Simulation summary

## cubic V (Im-3m)
DFT-r2SCAN results
cell volume V: 26.63 Å³
number of atoms in the cell: 2

## monoclinic ScInW2N6 (Pm)
PET-OMAD-S (machine-learned potential) results
cell volume V: 140.4 Å³
number of formula units Z: 1

## rock-salt TiC (Fm-3m)
DFT-PBEsol results
cell volume V: 79.13 Å³
number of atoms in the cell: 8

## tetragonal Zr2Ag (I4/mmm)
PET-OMat-S (machine-learned potential) results
cell volume V (6 atoms): 129.1 Å³
volume per atom: 21.51 Å³